Calculated properties

Q: What does r2SCAN give for scandium hafnium tin carbide (Sc2Hf2Sn2C) [I4/mmm]?
A: The total spin moment M_spin with spin–orbit coupling (SOC) is 0.38 μB per formula unit.